Calculated properties

r2SCAN predicts that Ba1 Ga1 Rh1 Zn1 (space group R3m) has a D(EF) of 0.58 per eV per atom.